Simulation summary

| Crystal | Space group | Theory | Remark | Result | measured |
|---|---|---|---|---|---|
| LiCuU2O2Se2 | No. 115 | r2SCAN meta-GGA | - | energy above hull 123 meV/atom; cohesive energy 5.47 eV/atom; density 8.83 g/cm³; formation energy with spin-orbit coupling -2.050 eV/atom | - |
| Na3Ce2USe6 | No. 12 | r2SCAN+rVV10 | - | energy above hull 1 meV/atom; cohesive energy 4.68 eV/atom; density 5.41 g/cm³; formation energy with spin-orbit coupling -1.807 eV/atom | - |
| FrTl4Cl5 | No. 71 | r2SCAN+rVV10 | - | energy above hull 52 meV/atom; density 5.88 g/cm³; formation energy with spin-orbit coupling -1.302 eV/atom | - |
| Na2Ca2F7 | No. 115 | r2SCAN meta-GGA | - | energy above hull 62 meV/atom; cohesive energy 4.46 eV/atom; density 2.86 g/cm³ | - |
| Rb4Hf3S14 | C2/c | r2SCAN+rVV10 | - | energy above hull 0.0 meV/atom; cohesive energy 4.46 eV/atom; density 4.02 g/cm³; formation energy with spin-orbit coupling -1.293 eV/atom | - |
| rutile ferrous fluoride | - | r2SCAN+U | - | energy above hull 0.0 meV/atom; density 4.24 g/cm³ | density 4.28 g/cm³ (rutile) |
| Sb3O(PO4)3 | No. 11 | r2SCAN meta-GGA | - | energy above hull 127 meV/atom; cohesive energy 4.75 eV/atom; density 3.73 g/cm³; formation energy with spin-orbit coupling -1.859 eV/atom | - |
| K2Hg2Te2Se | No. 12 | r2SCAN+rVV10 | - | energy above hull 45 meV/atom; cohesive energy 2.26 eV/atom; density 5.63 g/cm³; formation energy with spin-orbit coupling -0.692 eV/atom | - |
| K3CdPu2O9 | No. 8 | r2SCAN+U | - | energy above hull 59 meV/atom; density 6.30 g/cm³ | - |
| Ca2SnVO6 | No. 14 | r2SCAN+U | - | energy above hull 28 meV/atom; density 4.95 g/cm³; formation energy with spin-orbit coupling -2.737 eV/atom | - |
| FeVO4 | C2/m | r2SCAN+U | - | energy above hull 28 meV/atom; density 4.05 g/cm³ | FeVO4 (P-1): density 3.6 g/cm³ |
| Cd3BeTe4 | P-43m | r2SCAN+rVV10 | - | energy above hull 30 meV/atom; cohesive energy 2.71 eV/atom; density 5.71 g/cm³; formation energy with spin-orbit coupling -0.465 eV/atom | - |
| BaMgSe2 | Cmcm | r2SCAN+rVV10 | - | energy above hull 28 meV/atom; cohesive energy 4.27 eV/atom; density 4.52 g/cm³ | - |
| C15H9BrN2O | P-1 | r2SCAN+rVV10 | - | energy above hull 331 meV/atom; cohesive energy 5.34 eV/atom; density 1.72 g/cm³ | - |
| Hg3HfTe2F6 | P-3m1 | r2SCAN+rVV10 | - | energy above hull 30 meV/atom; cohesive energy 3.80 eV/atom; density 7.47 g/cm³; formation energy with spin-orbit coupling -2.195 eV/atom | - |
| RbPmMgBr6 | No. 163 | r2SCAN+rVV10 | 4f levels left out | energy above hull 53 meV/atom; density 3.76 g/cm³ | - |
| Tl2UPuO6 | No. 225 | r2SCAN meta-GGA | - | energy above hull 64 meV/atom; cohesive energy 5.59 eV/atom; density 10.08 g/cm³; formation energy with spin-orbit coupling -2.606 eV/atom | - |
| Rb4LiNp3O12 | Im-3m | r2SCAN meta-GGA | - | energy above hull 6 meV/atom; cohesive energy 5.28 eV/atom; density 6.51 g/cm³; formation energy with spin-orbit coupling -2.734 eV/atom | - |
| Al7Se10 | R32 | r2SCAN+rVV10 | - | energy above hull 6 meV/atom; cohesive energy 4.10 eV/atom; density 3.78 g/cm³ | - |
| Mn6O11F | No. 1 | r2SCAN+U | - | energy above hull 30 meV/atom; density 5.08 g/cm³ | - |
| KMnSn3O8 | No. 8 | r2SCAN+U | - | energy above hull 27 meV/atom; density 5.61 g/cm³; formation energy with spin-orbit coupling -1.951 eV/atom | - |
| LaAgO2 | No. 166 | r2SCAN meta-GGA | - | energy above hull 23 meV/atom; cohesive energy 5.49 eV/atom; density 5.95 g/cm³ | - |
| C15H14Cl2FNO3 | No. 2 | r2SCAN+rVV10 | - | energy above hull 298 meV/atom; cohesive energy 4.84 eV/atom; density 1.55 g/cm³ | - |
| Ba2HOBr | No. 67 | r2SCAN+rVV10 | - | energy above hull 0.0 meV/atom; cohesive energy 4.37 eV/atom; density 4.80 g/cm³ | - |